At the r2SCAN meta-GGA level, Mg2ZnGa5 [Cmmm] shows a lowest optical phonon at the zone centre (negative if imaginary) of 28.16 cm⁻¹.
At the PET-MAD-S 1.6 (machine-learned potential) level, ScMoC₂ [P6₃/mmc, hexagonal] shows a lowest optical phonon at the zone centre (negative if imaginary) of 128.6 cm⁻¹.
According to DFT (PBEsol), ordered Mg₀.₅Hg₀.₅Te [P4̄m2, tetragonal] (-1% biaxial strain parallel to (001)) has a lowest optical phonon at the zone centre (negative if imaginary) of 27.93 cm⁻¹.
According to DFT (PBEsol), TaCoGe [P4/nmm, tetragonal] (uniaxially strained by +1.5% along [001], zero transverse strain) has a lowest optical phonon at the zone centre (negative if imaginary) of 90.92 cm⁻¹.
According to r2SCAN meta-GGA, CaRhNiSi2 [I-4m2] has a lowest optical phonon at the zone centre (negative if imaginary) of 173.8 cm⁻¹.
According to r2SCAN meta-GGA, Pt₄AgTiCu₄ [Pmmm, orthorhombic] (under 5 GPa pressure) has a lowest optical phonon at the zone centre (negative if imaginary) of 45.49 cm⁻¹.
At the r2SCAN+rVV10 level, CaGeBr₄ [C2/m, monoclinic] shows a lowest optical phonon at the zone centre (negative if imaginary) of -52.38 cm⁻¹.
According to DFT-LDA, MgZnCdHgSe4 [I-4] has a lowest optical phonon at the zone centre (negative if imaginary) of 33.20 cm⁻¹.
According to SOGGA, CuAu [P6/mmm, hexagonal] has a lowest optical phonon at the zone centre (negative if imaginary) of -53.64 cm⁻¹.
At the SevenNet-l3i5 (machine-learned potential) level, Y6BiO12 [R-3] shows a lowest optical phonon at the zone centre (negative if imaginary) of 109.2 cm⁻¹.
At the DFT (PBEsol) level, AlP (aluminum monophosphide) [P4₂/mnm, tetragonal] (+1.5% biaxial strain parallel to (100)) shows a lowest optical phonon at the zone centre (negative if imaginary) of 48.77 cm⁻¹, a mean electronic relative permittivity of 8.168 and a long-wavelength refractive index (mean over directions) of 2.858. As measured, unstrained AlP (F-43m) has a refractive index of 2.97 (at the band-gap photon energy). As measured, unstrained AlP (sphalerite, F-43m) has an electronic permittivity of 7.5 (derived from refractive index measurements).
At the DFT (PBEsol) level, InGa4As2Sb3 [Imm2] shows a lowest optical phonon at the zone centre (negative if imaginary) of 39.65 cm⁻¹.